DFT results

Calculations on tetragonal HfScAs2 in P4/mmm, no. 123 with DFT-r2SCAN yield a volume of the unit cell of 79.64 Å³ and a number of atoms in the cell of 4.
Calculations on orthorhombic Pb3Sr5O8 in Imm2, no. 44 with rev-vdW-DF2 yield a unit cell volume (32 atoms) of 560.4 Å³.